Simulation summary

When the Al3 C1(10-14) surface [R-3m, #166] is calculated with DFT (r2SCAN) (remark: on (10−14), next to Al), the adsorption energy ΔE<sub>ads</sub> of H<sub>2</sub> dissociated into neighboring fragments, calculated with r2SCAN is -0.26 eV.